DFT results

TaPt$_2$/InAlP$_2$(001) was studied in r2SCAN, where its interfacial energy equals 1.00 J m-2.
MgPuO4 (space group P21/c) was studied in r2SCAN, where its saturation magnetization equals 0.30 T.